Sn3ZnO4 (space group Pm, monoclinic) by DFT-r2SCAN => average volume per atom 19.6 A^3/atom
Tl2CaThTe4 (space group P2/m, monoclinic) by r²SCAN+rVV10 => average volume per atom 35.8 A^3/atom
Hg2Zn2Se3Te (space group Cm), -1.2% biaxial strain in the (001) plane by Stillinger-Weber (force field) => average volume per atom 26.4 A^3/atom
InAl7N8 (space group P3m1) by DFT-PBEsol => average volume per atom 11.0 A^3/atom
TaAu (space group Pmma, orthorhombic) by r²SCAN+SOC => average volume per atom 17.2 A^3/atom
TiRuTeO7 (space group P2_1/c, monoclinic) by DFT-r2SCAN => average volume per atom 10.9 A^3/atom
Zn2SiGeP4 (space group Pc), 2 + 2 superlattice by MACE-MPA-0 (machine-learned potential) => average volume per atom 20.1 A^3/atom
SmCu2Ge2 (space group I4/mmm, tetragonal) by DFT-r2SCAN => average volume per atom 17.1 A^3/atom
Cd4SSe2Te (space group R3m, rhombohedral), -1% (10-10) biaxial strain by DFT-PBEsol => average volume per atom 28.4 A^3/atom
Ca2IrPtAl4 (space group Amm2, orthorhombic) by DFT-r2SCAN => average volume per atom 20.1 A^3/atom
InGa2Sb3 (space group P63mc) by N12 => average volume per atom 30.7 A^3/atom
ZrSbH (space group P-6m2) by DFT-r2SCAN => average volume per atom 16.4 A^3/atom
Rb2Cu3CrF12 (space group C2/m, monoclinic) by r²SCAN+U => average volume per atom 15.2 A^3/atom
BaMgIn (space group Pnma, orthorhombic) by DFT-r2SCAN => average volume per atom 33.5 A^3/atom
Cu2PdCl4 (space group I4/m, tetragonal) by DFT-r2SCAN => average volume per atom 22.7 A^3/atom
C4Cl6 (space group C2/m), at 3 GPa by vdW-DF3-opt1 => average volume per atom 18.1 A^3/atom